When trigonal Nb2CuCS2 in P3m1 is calculated with HSE06, the volume of the conventional unit cell is 87.49 Å³ and the number of atoms in the cell is 6.

When tetragonal Mn2CoAuSb2 in P-4m2 is calculated with MACE-MPA-0 (machine-learned potential), the volume of the conventional unit cell (Z = 1) is 116.4 Å³.

We ran PET-MAD-S 1.6 (machine-learned potential) on tetragonal V2Au3 in I4/mmm and found that its volume of the conventional unit cell is 157.3 Å³ and its number of atoms in the cell is 10.

We ran HSE06 on tetragonal Ca2RuNiGe2 in P-4m2 and found that its volume of the conventional unit cell is 117.8 Å³ and its number of formula units Z is 1.

We ran r2SCAN+rVV10 on rhombohedral ordered GeTe0.75S0.25 in R-3m and found that its volume of the conventional unit cell (hexagonal axes, 48 atoms) is 1294 Å³.

We ran PBEsol on cubic Cs2LiCoC6N6 in Fm-3m and found that its volume of the conventional unit cell (Z = 4) is 1123 Å³ and its volume per atom is 17.55 Å³.

We ran r2SCAN on rhombohedral Cr2Se3 (chromium(III) selenide) in R-3c and found that its volume of the conventional unit cell (hexagonal axes) is 601.2 Å³ and its number of atoms in the cell is 30.

We ran AM05 on hexagonal GaGe in P63/mmc and found that its volume of the conventional unit cell (4 atoms) is 76.52 Å³.

When monoclinic Cr5S8 in C2/m is calculated with r2SCAN, the volume of the conventional unit cell is 451.4 Å³ and the number of atoms in the cell is 26.

When orthorhombic Hg5Ga16Ge3As24 in Pmm2 is calculated with r2SCAN, the volume of the conventional unit cell is 1141 Å³ and the number of formula units Z is 1.

When rhombohedral VO (vanadium monoxide) in R-3m is calculated with HSE06, the volume of the conventional unit cell (hexagonal axes, Z = 9) is 178.6 Å³.

We ran PBEsol on orthorhombic Ca3MgF8 in Immm and found that its volume of the conventional unit cell (24 atoms) is 346.4 Å³.